Computed values

With r2SCAN+U, we obtain for W3FeLi2O12 (P-1) a unit cell volume (36 atoms) of 387.7 Å³.
Calculations on Sr2MgSe3 (P-3m1) with DFT-PBEsol yield a unit cell volume (6 atoms) of 158.1 Å³.
Calculations on AlGa2ScN4 (Pm) with DFT-PBEsol yield a unit cell volume of 94.57 Å³, a number of atoms in the cell of 8 and a volume per atom of 11.82 Å³.
With DFT (LDA), we obtain for In2Te (P63/mmc) a unit cell volume of 176.3 Å³ and a number of atoms in the cell of 6.
With DFT-PBEsol, we obtain for KRbSb2S4 (C2) a unit cell volume (16 atoms) of 486.2 Å³.
Calculations on Pt2VDy (Pnma) with DFT-PBE yield a unit cell volume of 296.6 Å³ and a number of formula units Z of 4.
With DFT-PBE, we obtain for NdV16Ga12 (R3m) a unit cell volume (hexagonal axes) of 1299 Å³, a number of formula units Z of 3 and a volume per atom of 14.93 Å³.
With DFT (r2SCAN), we obtain for PdPtCu (I4mm) a unit cell volume (Z = 2) of 83.58 Å³.
Calculations on NpPbBr6 (R-3) with r2SCAN+rVV10 yield a unit cell volume (hexagonal axes) of 822.2 Å³ and a number of atoms in the cell of 24.
With DFT (r2SCAN), we obtain for AlPrSrO4 (I4mm) a unit cell volume of 175.0 Å³, a number of atoms in the cell of 14 and a volume per atom of 12.50 Å³.
With DFT (r2SCAN), we obtain for ZrNbSe4 (I-4m2) a unit cell volume (12 atoms) of 290.9 Å³.
With DFT-PBE, we obtain for Ga6Cu2UTh (P4mm) a unit cell volume of 185.2 Å³, a number of atoms in the cell of 10 and a volume per atom of 18.52 Å³.
Calculations on NiTa2O6 (P321) with r2SCAN+U yield a unit cell volume (Z = 3) of 295.9 Å³.
With r2SCAN+rVV10, we obtain for BiIn3S2 (I4/mmm) a unit cell volume of 303.1 Å³ and a number of formula units Z of 2.
Calculations on SnGe2Si5 (R3m) with SevenNet-0 (machine-learned potential) yield a unit cell volume (hexagonal axes, 24 atoms) of 544.9 Å³ and a volume per atom of 22.70 Å³.
Calculations on GeO2 (Pnma) with DFT (r2SCAN) yield a unit cell volume (Z = 4) of 121.4 Å³ and a volume per atom of 10.12 Å³.